Simulation summary

Compound & Space group & Functional & Cell volume V [Å³] & Number of atoms in the cell \\
\hline
Mn4FeGa & C2/m & r²SCAN & 159.8 & 12 \\